Calculated properties

| Compound | Functional | Remark | Result |
|---|---|---|---|
| In0.125Ga0.875As0.6875P0.3125/GaAs on GaAs(001) | HSE06 with spin–orbit coupling | - | CBM of the second layer relative to the first layer -0.030 eV; VBM of the first layer relative to the second layer -0.105 eV; calculated bandgap of the first layer 1.439 eV; calculated bandgap of the second layer 1.304 eV |
| La0.5Bi0.5ScO3/CaSnO3 on GdScO3(001) | a dielectric-dependent hybrid with spin–orbit coupling | this method failed a lab check: barrier for electrons | CBM of the second layer relative to the first layer -0.474 eV |
| KNbO<sub>3</sub>/PbZr<sub>0.75</sub>Ti<sub>0.25</sub>O<sub>3</sub> heterostructure on a (001) YLuO<sub>3</sub> substrate | a dielectric-dependent hybrid with spin–orbit coupling | this method failed a lab check: barrier for electrons | CBM of the second layer relative to the first layer 1.108 eV |
| Si<sub>0.125</sub>Ge<sub>0.875</sub>/GaP<sub>0.6875</sub>Sb<sub>0.3125</sub> heterostructure on a (110) Ge substrate | HSE06 with spin–orbit coupling | this method failed a lab check: barrier for electrons | CBM of the second layer relative to the first layer 0.374 eV |
| Zn<sub>0.875</sub>Mg<sub>0.125</sub>S<sub>0.9375</sub>Te<sub>0.0625</sub>/AlP heterostructure on a (110) AlP substrate | HSE06 with spin–orbit coupling | this method failed a lab check: barrier for electrons | CBM of the second layer relative to the first layer -0.272 eV |
| GaAs<sub>0.25</sub>Sb<sub>0.75</sub>/Al<sub>0.75</sub>Ga<sub>0.25</sub>Sb heterostructure on a (001) GaSb substrate | HSE06 with spin–orbit coupling | - | CBM of the second layer relative to the first layer 0.736 eV; VBM of the first layer relative to the second layer 0.289 eV; calculated bandgap of the first layer 0.325 eV; calculated bandgap of the second layer 1.35 eV |
| β-AlGaO3/β-Al0.5In0.25Ga1.25O3 on β-Ga2O3(001) | a dielectric-dependent hybrid with spin–orbit coupling | - | CBM of the second layer relative to the first layer -0.720 eV; calculated bandgap of the first layer 6.04 eV; calculated bandgap of the second layer 5.16 eV |
| Si<sub>0.9375</sub>Sn<sub>0.0625</sub>/Si<sub>0.5</sub>Ge<sub>0.5</sub> heterostructure on a (110) Si<sub>0.5</sub>Ge<sub>0.5</sub> substrate | HSE06 with spin–orbit coupling | - | CBM of the second layer relative to the first layer 0.220 eV; VBM of the first layer relative to the second layer -0.190 eV; calculated bandgap of the first layer 0.962 eV; calculated bandgap of the second layer 0.991 eV |
| In<sub>0.3125</sub>Ga<sub>0.6875</sub>Sb/In<sub>0.9375</sub>Al<sub>0.0625</sub>As heterostructure on a (001) GaSb substrate | HSE06 with spin–orbit coupling | - | CBM of the second layer relative to the first layer -0.715 eV; VBM of the first layer relative to the second layer 0.722 eV; calculated bandgap of the first layer 0.351 eV; calculated bandgap of the second layer 0.359 eV |
| Mg<sub>0.375</sub>Zn<sub>0.625</sub>O/ZnO heterostructure on a (0001) Mg<sub>0.375</sub>Zn<sub>0.625</sub>O substrate | HSE06 with spin–orbit coupling | - | CBM of the second layer relative to the first layer -0.536 eV; calculated bandgap of the first layer 3.341 eV; calculated bandgap of the second layer 2.472 eV |
| GaAs/GaAs<sub>0.25</sub>P<sub>0.75</sub> heterostructure on a (001) GaAs substrate | HSE06 with spin–orbit coupling | - | CBM of the second layer relative to the first layer 0.151 eV; VBM of the first layer relative to the second layer 0.195 eV; calculated bandgap of the first layer 1.304 eV; calculated bandgap of the second layer 1.650 eV |
| In<sub>0.3125</sub>Ga<sub>0.6875</sub>As/Al<sub>0.875</sub>Ga<sub>0.125</sub>As heterostructure on a (001) GaAs substrate | HSE06 with spin–orbit coupling | - | CBM of the second layer relative to the first layer 0.466 eV; VBM of the first layer relative to the second layer 0.620 eV; calculated bandgap of the first layer 0.878 eV; calculated bandgap of the second layer 1.96 eV |